Within r²SCAN+rVV10, C2P4O4S4F4 [P2/c] is found to have a mean atoms-in-molecules (AIM) basin volume for C of 6.9 Å³, a mean atoms-in-molecules (AIM) basin volume for P of 5.9 Å³, a mean atoms-in-molecules (AIM) basin volume for O of 14.8 Å³, a mean atoms-in-molecules (AIM) basin volume for S of 37.8 Å³ and a mean atoms-in-molecules (AIM) basin volume for F of 16.0 Å³. Within r2SCAN, CuIrTa [Imm2] is found to have a mean atoms-in-molecules (AIM) basin volume for Ta of 12.9 Å³, a mean atoms-in-molecules (AIM) basin volume for Ir of 18.9 Å³ and a mean atoms-in-molecules (AIM) basin volume for Cu of 11.8 Å³. Li2AgSb [F-43m] was studied in r2SCAN, where its mean atoms-in-molecules (AIM) basin volume for Li equals 3.9 Å³, its mean atoms-in-molecules (AIM) basin volume for Ag equals 25.6 Å³ and its mean atoms-in-molecules (AIM) basin volume for Sb equals 38.9 Å³. Within r2SCAN, Eu2AgSi3 [Fddd] is found to have a mean atoms-in-molecules (AIM) basin volume for Eu of 20.3 Å³, a mean atoms-in-molecules (AIM) basin volume for Ag of 23.8 Å³ and a mean atoms-in-molecules (AIM) basin volume for Si of 23.0 Å³. Within r2SCAN, Ti2MnCo3 [P-3m1] is found to have a mean atoms-in-molecules (AIM) basin volume for Ti of 9.6 Å³, a mean atoms-in-molecules (AIM) basin volume for Mn of 12.0 Å³ and a mean atoms-in-molecules (AIM) basin volume for Co of 15.2 Å³. Rb2Ga2O7B2 [P21/c] was studied in r2SCAN, where its mean atoms-in-molecules (AIM) basin volume for Rb equals 26.5 Å³, its mean atoms-in-molecules (AIM) basin volume for Ga equals 8.8 Å³, its mean atoms-in-molecules (AIM) basin volume for B equals 1.7 Å³ and its mean atoms-in-molecules (AIM) basin volume for O equals 17.4 Å³. Within r2SCAN, Pd9MgTe2 [P4/mmm] is found to have a mean atoms-in-molecules (AIM) basin volume for Mg of 5.6 Å³, a mean atoms-in-molecules (AIM) basin volume for Pd of 16.8 Å³ and a mean atoms-in-molecules (AIM) basin volume for Te of 18.8 Å³. Within r²SCAN+rVV10, C6H24F6N2O2Sn [C2/m] is found to have a mean atoms-in-molecules (AIM) basin volume for N of 9.1 Å³, a mean atoms-in-molecules (AIM) basin volume for H of 4.9 Å³, a mean atoms-in-molecules (AIM) basin volume for Sn of 9.2 Å³, a mean atoms-in-molecules (AIM) basin volume for C of 9.7 Å³, a mean atoms-in-molecules (AIM) basin volume for O of 21.0 Å³ and a mean atoms-in-molecules (AIM) basin volume for F of 16.2 Å³. AcRb3Sb2Se6 [C2/m] was studied in r²SCAN+rVV10, where its mean atoms-in-molecules (AIM) basin volume for Rb equals 29.0 Å³, its mean atoms-in-molecules (AIM) basin volume for Ac equals 26.0 Å³, its mean atoms-in-molecules (AIM) basin volume for Sb equals 23.1 Å³ and its mean atoms-in-molecules (AIM) basin volume for Se equals 38.0 Å³. Within r2SCAN, InGa2Ge [R-3m] is found to have a mean atoms-in-molecules (AIM) basin volume for In of 25.3 Å³, a mean atoms-in-molecules (AIM) basin volume for Ga of 19.4 Å³ and a mean atoms-in-molecules (AIM) basin volume for Ge of 21.7 Å³. Within r2SCAN, Pb3BaBr4F4 [P4mm] is found to have a mean atoms-in-molecules (AIM) basin volume for Ba of 23.8 Å³, a mean atoms-in-molecules (AIM) basin volume for Pb of 21.9 Å³, a mean atoms-in-molecules (AIM) basin volume for Br of 33.5 Å³ and a mean atoms-in-molecules (AIM) basin volume for F of 13.5 Å³. FeDy6Sb2 [P-62m] was studied in r²SCAN+rVV10, where its mean atoms-in-molecules (AIM) basin volume for Dy equals 21.5 Å³, its mean atoms-in-molecules (AIM) basin volume for Fe equals 31.6 Å³ and its mean atoms-in-molecules (AIM) basin volume for Sb equals 39.0 Å³. PuNiPb2O8 [Cmmm] was studied in r²SCAN+U, where its mean atoms-in-molecules (AIM) basin volume for Pb equals 13.9 Å³, its mean atoms-in-molecules (AIM) basin volume for Ni equals 9.6 Å³, its mean atoms-in-molecules (AIM) basin volume for Pu equals 13.9 Å³ and its mean atoms-in-molecules (AIM) basin volume for O equals 13.8 Å³. Within r²SCAN+rVV10, ZnAgRbSe2 [Cmme] is found to have a mean atoms-in-molecules (AIM) basin volume for Rb of 29.2 Å³, a mean atoms-in-molecules (AIM) basin volume for Ag of 23.9 Å³, a mean atoms-in-molecules (AIM) basin volume for Zn of 13.9 Å³ and a mean atoms-in-molecules (AIM) basin volume for Se of 33.9 Å³. NiFe5Ta6 [Immm] was studied in r2SCAN, where its mean atoms-in-molecules (AIM) basin volume for Ta equals 14.7 Å³, its mean atoms-in-molecules (AIM) basin volume for Fe equals 14.0 Å³ and its mean atoms-in-molecules (AIM) basin volume for Ni equals 14.1 Å³. RbLaMgBr6 [P-31c] was studied in r²SCAN+rVV10, where its mean atoms-in-molecules (AIM) basin volume for Rb equals 29.5 Å³, its mean atoms-in-molecules (AIM) basin volume for La equals 21.9 Å³, its mean atoms-in-molecules (AIM) basin volume for Mg equals 6.0 Å³ and its mean atoms-in-molecules (AIM) basin volume for Br equals 43.7 Å³. NiPt [P1] was studied in r2SCAN, where its mean atoms-in-molecules (AIM) basin volume for Ni equals 10.4 Å³ and its mean atoms-in-molecules (AIM) basin volume for Pt equals 16.1 Å³. Within r2SCAN, Al8ScCa3 [R3m] is found to have a mean atoms-in-molecules (AIM) basin volume for Ca of 14.2 Å³, a mean atoms-in-molecules (AIM) basin volume for Sc of 14.1 Å³ and a mean atoms-in-molecules (AIM) basin volume for Al of 23.4 Å³. ULi6O6 [R-3m] was studied in r2SCAN, where its mean atoms-in-molecules (AIM) basin volume for Li equals 3.1 Å³, its mean atoms-in-molecules (AIM) basin volume for U equals 14.5 Å³ and its mean atoms-in-molecules (AIM) basin volume for O equals 18.5 Å³. X2-Er2SiO5 was studied in r2SCAN, where its mean atoms-in-molecules (AIM) basin volume for Er equals 12.8 Å³, its mean atoms-in-molecules (AIM) basin volume for Si equals 2.8 Å³ and its mean atoms-in-molecules (AIM) basin volume for O equals 15.1 Å³. WBe4O7 [F-43m] was studied in r2SCAN, where its mean atoms-in-molecules (AIM) basin volume for Be equals 1.4 Å³, its mean atoms-in-molecules (AIM) basin volume for W equals 8.4 Å³ and its mean atoms-in-molecules (AIM) basin volume for O equals 13.4 Å³. In5Ge [Cmmm] was studied in r2SCAN, where its mean atoms-in-molecules (AIM) basin volume for In equals 25.7 Å³ and its mean atoms-in-molecules (AIM) basin volume for Ge equals 24.5 Å³. Ti4Zn3LaO12 [Im-3] was studied in r²SCAN+U, where its mean atoms-in-molecules (AIM) basin volume for La equals 16.0 Å³, its mean atoms-in-molecules (AIM) basin volume for Zn equals 9.7 Å³, its mean atoms-in-molecules (AIM) basin volume for Ti equals 6.9 Å³ and its mean atoms-in-molecules (AIM) basin volume for O equals 11.6 Å³. CrN4H10S2O8 [P-1] was studied in r²SCAN+rVV10, where its mean atoms-in-molecules (AIM) basin volume for Cr equals 10.6 Å³, its mean atoms-in-molecules (AIM) basin volume for N equals 11.2 Å³, its mean atoms-in-molecules (AIM) basin volume for H equals 2.5 Å³, its mean atoms-in-molecules (AIM) basin volume for S equals 3.6 Å³ and its mean atoms-in-molecules (AIM) basin volume for O equals 15.5 Å³. NbFe2Ni8 [C2/m] was studied in r2SCAN, where its mean atoms-in-molecules (AIM) basin volume for Nb equals 12.1 Å³, its mean atoms-in-molecules (AIM) basin volume for Fe equals 10.4 Å³ and its mean atoms-in-molecules (AIM) basin volume for Ni equals 11.5 Å³. Zr5Sb3P [P63/mcm] was studied in r2SCAN, where its mean atoms-in-molecules (AIM) basin volume for Zr equals 16.0 Å³, its mean atoms-in-molecules (AIM) basin volume for Sb equals 29.6 Å³ and its mean atoms-in-molecules (AIM) basin volume for P equals 20.5 Å³. Within r2SCAN, Al3Pd2Ti [P4/mmm] is found to have a mean atoms-in-molecules (AIM) basin volume for Ti of 13.3 Å³, a mean atoms-in-molecules (AIM) basin volume for Pd of 21.9 Å³ and a mean atoms-in-molecules (AIM) basin volume for Al of 10.7 Å³. La2SbS5 [Pbam] was studied in r2SCAN, where its mean atoms-in-molecules (AIM) basin volume for La equals 20.2 Å³, its mean atoms-in-molecules (AIM) basin volume for Sb equals 17.7 Å³ and its mean atoms-in-molecules (AIM) basin volume for S equals 25.2 Å³. ErCuAl [P-62m] was studied in r2SCAN, where its mean atoms-in-molecules (AIM) basin volume for Er equals 16.4 Å³, its mean atoms-in-molecules (AIM) basin volume for Cu equals 23.0 Å³ and its mean atoms-in-molecules (AIM) basin volume for Al equals 15.8 Å³. Within r2SCAN, ZrHf2Na2S6 [C2/m] is found to have a mean atoms-in-molecules (AIM) basin volume for Na of 9.1 Å³, a mean atoms-in-molecules (AIM) basin volume for Hf of 12.6 Å³, a mean atoms-in-molecules (AIM) basin volume for Zr of 13.2 Å³ and a mean atoms-in-molecules (AIM) basin volume for S of 29.4 Å³. Zn3AuAg4Ba2 [P-4m2] was studied in r2SCAN, where its mean atoms-in-molecules (AIM) basin volume for Ba equals 27.0 Å³, its mean atoms-in-molecules (AIM) basin volume for Ag equals 24.5 Å³, its mean atoms-in-molecules (AIM) basin volume for Au equals 26.6 Å³ and its mean atoms-in-molecules (AIM) basin volume for Zn equals 19.1 Å³. BaK2Sb2O7 [I4/mmm] was studied in r2SCAN, where its mean atoms-in-molecules (AIM) basin volume for K equals 19.2 Å³, its mean atoms-in-molecules (AIM) basin volume for Ba equals 19.8 Å³, its mean atoms-in-molecules (AIM) basin volume for Sb equals 9.2 Å³ and its mean atoms-in-molecules (AIM) basin volume for O equals 14.2 Å³.